Computed values

[DFT-HSE06] CuAlTeS (Cc), F on S's site: transition level above valence band (+1/-1) = 1.36 eV, transition level below conduction band (+1/-1) = 1.12 eV
[r²SCAN with HSE06 band edges] Ag2Ga2Se3S (C2, monoclinic), silver monovacancy: transition level above valence band (0/-1) = 0.06 eV, transition level below conduction band (0/-1) = 1.59 eV
[DD-RSH-CAM] Rb2AgNbS4 (Fddd), S vacancy (remark: further charges may be stable): transition level above valence band (+1/0) = 1.81 eV, transition level below conduction band (+1/0) = 2.41 eV
[r²SCAN with HSE06 band edges] Ba2Hf3O8 (C2/m), Ba vacancy: transition level above valence band (+4/+3) = 0.22 eV, transition level below conduction band (+4/+3) = 5.48 eV, transition level above valence band (-1/-2) = 1.55 eV, transition level below conduction band (-1/-2) = 4.15 eV